Simulation summary

Crystal & Space group & Theory & Result \\
\hline
PbSn$_3$Cs$_4$Br$_{12}$ & Im$\bar{3}$m & PBEsol & unit cell volume (40 atoms) 1553 Å³ \\
Ir$_4$NaSb$_{12}$ & Im$\bar{3}$ & r²SCAN & volume of the conventional unit cell (34 atoms) 825.5 Å³ \\
V2InN & P63/mmc & MACE-MPA-0 (machine-learned potential) & volume of the conventional unit cell (8 atoms) 103.2 Å³ \\
Hf8Sn7O32N & Fmmm & r²SCANh & cell volume V (Z = 4) 2321 Å³ \\